Simulation summary

* orthorhombic AlCo3Mn2 [Cmmm, #65], +2.25% biaxial strain in the (100) plane, other dimensions held: PBEsol lowest optical phonon at the zone centre (negative if imaginary) 142.4 cm⁻¹
* tetragonal SnZnAg2S4 [I-42m, #121], +1.5% biaxial strain in the (001) plane, other dimensions held: HSE06 lowest optical phonon at the zone centre (negative if imaginary) 50.60 cm⁻¹
* trigonal MoW3S5Se3 [P3m1, #156], -0.8% uniaxial strain along [11-20]: rVV10 lowest optical phonon at the zone centre (negative if imaginary) 15.40 cm⁻¹
* tetragonal InAgS2, +3% shear strain between [100] and [001]: r2SCAN lowest optical phonon at the zone centre (negative if imaginary) 32.02 cm⁻¹
* tetragonal PbSiGe6 [I-4, #82]: GFN1-xTB (tight binding) lowest optical phonon at the zone centre (negative if imaginary) 49.30 cm⁻¹
* hexagonal Al2Zr [P6/mmm, #191], -4.5% uniaxial strain along [1-100], other dimensions held: HSE06 lowest optical phonon at the zone centre (negative if imaginary) 149.0 cm⁻¹
* orthorhombic BaTeBr [Immm, #71]: optPBE-vdW lowest optical phonon at the zone centre (negative if imaginary) 12.02 cm⁻¹
* tetragonal Cd5SSe3Te [I4mm, #107]: PBEsol lowest optical phonon at the zone centre (negative if imaginary) 26.70 cm⁻¹
* tetragonal TaTl2FrO4 [I-42m, #121]: PBEsol lowest optical phonon at the zone centre (negative if imaginary) -33.76 cm⁻¹, mean electronic relative permittivity 4.580, long-wavelength refractive index (mean over directions) 2.140
* Li2ScAlO4 [R-3m]: SevenNet-l3i5 (machine-learned potential) lowest optical phonon at the zone centre (negative if imaginary) -175.6 cm⁻¹
* orthorhombic ZnCu2Ag6 [Fmmm, #69]: PBEsol lowest optical phonon at the zone centre (negative if imaginary) 76.07 cm⁻¹
* CaScCu2Pb2 [P-3m1], +1.5% biaxial strain in the (0001) plane, other dimensions held: r2SCAN lowest optical phonon at the zone centre (negative if imaginary) 55.25 cm⁻¹